DFT results

AMSET (on r2SCAN's bands) predicts that LiInSe2 (space group Pna21) (light: 450, lifetime: 1, gap: HSE06, bands: semilocal) has a μ_e in the photovoltaic cell of 110.0 cm² V⁻¹ s⁻¹ and a hole mobility μ_p in the solar cell of 12.8 cm² V⁻¹ s⁻¹.
AMSET (on r2SCAN's bands) predicts that Ag2S3 (space group Fdd2) (remark: relaxed again to a c axis 9% shorter than its try's) has a μ_e in the photovoltaic cell of 22.3 cm² V⁻¹ s⁻¹ and a hole mobility μ_p in the solar cell of 18.0 cm² V⁻¹ s⁻¹.
AMSET (on r2SCAN's bands) predicts that PrEr3S6 (space group P21/m) has a μ_e in the photovoltaic cell of 26.3 cm² V⁻¹ s⁻¹ and a hole mobility μ_p in the solar cell of 24.4 cm² V⁻¹ s⁻¹.
AMSET (on r2SCAN's bands) gives Li2Pb2S3 (space group C2/m) a μ_e in the photovoltaic cell of 50.3 cm² V⁻¹ s⁻¹ and a hole mobility μ_p in the solar cell of 15.8 cm² V⁻¹ s⁻¹.
AMSET (on r2SCAN's bands) gives IrSbTe (space group P213) a μ_e in the photovoltaic cell of 108.5 cm² V⁻¹ s⁻¹ and a hole mobility μ_p in the solar cell of 301.3 cm² V⁻¹ s⁻¹.